We ran r²SCAN+rVV10 on SnRb<sub>4</sub>Br<sub>6</sub> [R-3c, #167] and found that its energy above hull (E<sub>hull</sub>) is 2 meV atom⁻¹, its crystal binding energy relative to isolated atoms is 3.12 eV per atom, its calculated density is 3.84 g/cc and its energy of formation including the spin-orbit interaction is -1.687 eV per atom.
We ran r²SCAN+U+rVV10 shifted to the HSE06 gap on Fe<sub>2</sub>CuRbCl<sub>8</sub> [C2/m, #12] and found that its n at 589 nm along the indicatrix axis 13° from the crystallographic c axis is 2.68, its n<sub>b</sub>(589 nm) is 3.69 and its 589 nm refractive index along an indicatrix axis inclined at 23° to a is 3.82.